Computed values

crystal; space group; case; theory; result; experiment
SrCoRh2Pd2; Cmmm; -; r2SCAN meta-GGA; "density 8.95 g/cm³; cohesive energy 4.39 eV/atom; states at Fermi level 0.798 per eV per atom"; -
VN; P6̄m2; fixed TaN cell; PET-OMAD-S (machine-learned potential); bulk modulus 115 GPa; VN (B1, Fm-3m): bulk modulus = 268 GPa (film on MgO substrate, may not reflect bulk value)
B19 Mg₀.₅Cd₀.₅; -; -; r2SCAN meta-GGA; "share of sunlight that a flat surface absorbs 17 %; plasmonic quality −ε1/ε2 at 555 nm 1.49; reflectance at 555 nm 84 %; transmittance of daylight through a film 10 nm thick 15 %; contrast of the reflectance between polarisations at 555 nm 3 points"; -
Pb2CuF6; P21; -; r2SCAN meta-GGA; net moment 0.00 μB/atom; -
ordered Ca₀.₅Sr₀.₅O₂; I422; uniaxially strained by +1.5% along [001]; CHGNet 0.3.0 (machine-learned potential); lowest optical phonon at the zone centre (negative if imaginary) 96.14 cm⁻¹; -
Ho₄ScO₅Br₅; P4/ncc; -; r2SCAN+rVV10; "density 6.25 g/cm³; energy above competing phases 22 meV/atom"; -
LaAcNiO₄; I4mm; -; r2SCAN+U+rVV10; "density 8.33 g/cm³; energy above competing phases 6 meV/atom"; -
Y3InN; Pm-3m; -; DFT (PBEsol); energy of formation -1.13 eV/atom; -